r2SCAN with HSE06 band edges predicts that Se_{S} in Cu2HgSnSe3S [No. 8] (at the defect's most favorable μ limit) (remark: Its formation energy is below zero at every Fermi level, so either the crystal takes up this defect in bulk, or a competing phase that would limit it isn't listed) has a formation energy (charge 0, Fermi level at VBM) of -0.11 eV.
r2SCAN with HSE06 band edges gives F_{O} in Ba4PtTi2O10 [No. 64] (Wyckoff position 8f (0, 0.23, 0.35), at the chemical potential limit most favorable to the defect) a formation energy (charge +1, Fermi level at VBM) of -0.91 eV, a formation energy (charge 0, Fermi level at VBM) of 1.87 eV and a formation energy (charge -1, Fermi level at VBM) of 4.15 eV.
r2SCAN with HSE06 band edges gives F_{O} in potassium uranate (K2UO4) [No. 139] (4e site, x = 0, y = 0, z = 0.15, in the growth limit that most favours the defect) a formation energy (charge +1, Fermi level at VBM) of -1.85 eV and a formation energy (charge 0, Fermi level at VBM) of 0.51 eV.
r2SCAN with HSE06 band edges gives Zn_{Ge} in chalcopyrite zinc germanium arsenide (at the defect's most favorable μ limit) (remark: further charges may be stable) a formation energy (charge 0, Fermi level at VBM) of 0.93 eV, a formation energy (charge -1, Fermi level at VBM) of 1.00 eV and a formation energy (charge -2, Fermi level at VBM) of 1.30 eV.
r2SCAN with HSE06 band edges predicts that V_{Si} in BaSiN2 [No. 64] (at the defect's most favorable μ limit) has a formation energy (charge -3, Fermi level at VBM) of 11.05 eV and a formation energy (charge -4, Fermi level at VBM) of 13.30 eV.
r2SCAN with HSE06 band edges predicts that Si_{Al} in Bi3Al5O12 [No. 230] (Wyckoff position 24d at (0.38, 0, 0.25), chemical potential limit that minimizes the defect formation energy) has a formation energy (charge +1, Fermi level at VBM) of -1.20 eV and a formation energy (charge -1, Fermi level at VBM) of 6.13 eV.
r2SCAN with HSE06 band edges predicts that Cl_{O} in strontium tungstate (SrWO4) [No. 125] (at the defect's most favorable μ limit) (remark: further charges may be stable) has a formation energy (charge +1, Fermi level at VBM) of -1.48 eV and a formation energy (charge 0, Fermi level at VBM) of 2.04 eV.
r2SCAN with HSE06 band edges gives Al_{Ti} in SrTiN2 [No. 129] (at the defect's most favorable μ limit) (remark: further charges may be stable) a formation energy (charge +1, Fermi level at VBM) of 2.40 eV, a formation energy (charge 0, Fermi level at VBM) of 1.74 eV and a formation energy (charge -1, Fermi level at VBM) of 2.23 eV.